{"compound": "In3Se2S2", "space_group": "C2/m, no. 12", "method": "r²SCAN+rVV10", "principal EFG component Vzz at the Se site [×10²¹ V/m²]": -9.60, "Se quadrupolar asymmetry parameter ηQ": 0.97, "principal EFG component Vzz at the S site [×10²¹ V/m²]": -6.56, "S quadrupolar asymmetry parameter ηQ": 0.51, "size of the S NMR quadrupolar coupling CQ [MHz]": 11.0, "highest S NQR frequency [MHz]": 5.73}
{"compound": "C8H8Cl2O6", "space_group": "P2_1/c, no. 14", "method": "r²SCAN+rVV10", "principal EFG component Vzz at the Cl site [×10²¹ V/m²]": 36.4, "Cl quadrupolar asymmetry parameter ηQ": 0.18, "size of the Cl NMR quadrupolar coupling CQ [MHz]": 71.9, "highest Cl NQR frequency [MHz]": 36.1}